Calculated properties

compound	symmetry	system	theory	remark	magnetization M [μB per atom]
Ti<sub>2</sub>Cr<sub>2</sub>AlC<sub>3</sub> MAX phase	-	-	r²SCAN	-	0.00
monoclinic V<sub>4</sub>Pd<sub>4</sub>AgAu<sub>3</sub>	C2	+1% biaxial strain parallel to (001), zero out-of-plane strain	r²SCAN	-	0.61
orthorhombic K<sub>40</sub>BiCu<sub>7</sub>O<sub>16</sub>Se<sub>8</sub>	Fmm2	-	HSEsol	-	0.00
orthorhombic CsFeBr<sub>4</sub>	Pnma	-	r²SCAN+U+rVV10	-	0.00
Fe2RhSi	F-43m	-	r²SCAN	-	1.27
orthorhombic Co<sub>2</sub>Pd<sub>3</sub>Ni<sub>3</sub>	Pmmm	-	HISS	doubtful: the cell isn't fully relaxed	1.05
hexagonal ScMn<sub>6</sub>Si<sub>6</sub>	P6/mmm	-	r²SCAN	-	0.00
triclinic Sc<sub>3</sub>O<sub>5</sub>	P1	-	r²SCAN	the magnetic order is undecided	0.03